| Compound | Symmetry | Functional | Result |
|---|---|---|---|
| Fe2Rh2N | P4/mmm | SevenNet-0 (machine-learned potential) | cell volume V 59.82 Å³; number of atoms in the cell 5; volume per atom 11.96 Å³ |
| CdNiGe2O6 | C2/c | r²SCAN+U | conventional cell volume 468.8 Å³; number of formula units Z 4 |
| KNbO3 | R-3 | PET-OMAD-S (machine-learned potential) | conventional cell volume (hexagonal axes, 30 atoms) 451.2 Å³ |
| AgI | P3m1 | r²SCAN+rVV10 | unit cell volume 126.1 Å³; number of formula units Z 2 |